When AgLa2Rh2 in Immm is calculated with DFT-r2SCAN, the principal EFG component V_zz at the La site is 6.66 ×10²¹ V/m², the asymmetry parameter of the electric field gradient at La is 0.65, the unsigned quadrupole coupling constant (QCC) of La is 33.1 MHz, the max. NQR freq. (La) is 6.78 MHz, the principal EFG component V_zz at the Rh site is 14.4 ×10²¹ V/m² and the asymmetry parameter of the electric field gradient at Rh is 0.30.
When holes in the valence band of BaCO3 in R3m is calculated with HSE06+SOC, the Seebeck coefficient at 900 K and a carrier concentration of 1e+18 cm⁻³ is 789 μV/K, the Seebeck coefficient at 900 K and a carrier concentration of 1e+19 cm⁻³ is 591 μV/K, the Seebeck coefficient at 900 K and a carrier concentration of 1e+20 cm⁻³ is 393 μV/K and the Seebeck coefficient at 900 K and a carrier concentration of 1e+21 cm⁻³ is 203 μV/K.
We ran DFT-r2SCAN on Sc4NiRh in I422 and found that its maximum magnetic moment on an individual atom is 0.19 Bohr magnetons, its μ_0M is 0.14 T, its absolute spin polarisation at the Fermi level is 40 % and its energy gain of the FM state over the most stable alternative spin configuration is 5 meV per magnetic atom.
When Cs3F9K2Sc in P-3m1 is calculated with DFT-r2SCAN, the calculated E_gap is 0.00 eV.
When Ce substituting for Zr in monoclinic ZrO2 in P21/c (1 in 8) is calculated with DFT-HSE06, the lattice parameter a is 5.208 Å, the unit cell dimension b is 5.224 Å, the length of lattice vector c is 5.378 Å, the average distance from the impurity site to the 7 nearest atoms is 2.260 Å and the volumetric strain based on volume per atom is 2.769 %.
When AuCa2Sr2 in C2/m is calculated with DFT-r2SCAN (remark: elastically unstable), the 44 component of the elastic stiffness tensor in Voigt notation is 4.1 GPa, the 55 component of the elastic stiffness tensor in Voigt notation is 9.0 GPa, the 66 component of the elastic stiffness tensor in Voigt notation is -4.5 GPa, the 15 component of the elastic stiffness tensor in Voigt notation is 1.6 GPa, the 25 component of the elastic stiffness tensor in Voigt notation is 0.5 GPa and the 35 component of the elastic stiffness tensor in Voigt notation is -3.6 GPa.
When GeS4Sc6 in Cmcm is calculated with DFT-r2SCAN, the worst-axis ρ_0λ is 43.5 ×10⁻¹⁶ Ω m².
When VCrMn2 in Fm-3m is calculated with DFT-r2SCAN, the shortest Cr–Mn distance is 2.62 Å and the shortest V–Mn distance is 2.62 Å.
When the (110) surface plane of CaGa3Ir in Pm-3m is calculated with the study of adsorption in HSE06 (starting from r2SCAN's structures) (remark: on one of two sides that nearly tie), the ΔE_H* (HSE06) is -0.63 eV and the HSE06 adsorption energy of H relative to that of S is 1.33 eV.
When CsHg2Pb2Rb3 in Pm is calculated with DFT-r2SCAN, the electron DOS mass m_de is 0.60 m0, the effective density of states at the conduction band edge at 300 K is 1.2e+19 per cm³, the energy of the next conduction band above the lowest one is 0.28 eV, the hole effective mass m_h* is 1.3 m0, the density of states effective mass of holes is 2.1 m0 and the N_v at 300 K is 7.8e+19 per cm³.
We ran r2SCAN+rVV10 with HSE06 band edges on antisite Cd on the Sb sublattice in CdKSb in P4/nmm (in the growth that favours it most) and found that its E_f(q = +2, E_F = E_VBM) is 1.47 eV, its E_f(q = +1, E_F = E_VBM) is 1.10 eV and its E_f(q = 0, E_F = E_VBM) is 1.46 eV.
When Ag5AsF2O4 in Amm2 is calculated with DFT-HSE06, the high-frequency relative permittivity is 3.88, the refractive index (RI) is 1.97, the birefringence magnitude is 0.029, the normal-incidence reflectance below the band gap is 0.107 and the electronic dipole polarizability is 20.3 Å³ per formula unit.
When BaBe2(BO3)F3 in P63 is calculated with DFT-r2SCAN, the 2p orbital population per F atom (occupied states) is 5.7 and the fluorine 2p band centre (filled states only, valence band top at zero) is -1.61 eV.
We ran HSE06+SOC on conduction electrons in AsPRu in Pmn21 and found that its Seebeck coefficient at 600 K and a carrier concentration of 1e+18 cm⁻³ is -590 μV/K, its Seebeck coefficient at 600 K and a carrier concentration of 1e+19 cm⁻³ is -393 μV/K, its Seebeck coefficient at 600 K and a carrier concentration of 1e+20 cm⁻³ is -207 μV/K and its Seebeck coefficient at 600 K and a carrier concentration of 1e+21 cm⁻³ is -69 μV/K.
We ran DFT-r2SCAN on Si(001) contacted by MoP and found that its interfacial energy is 1.51 J/m2.
We ran PET-OMat-S (machine-learned potential) on Cu5Ir2Ni in Pmmm and found that its bulk modulus is 191 GPa.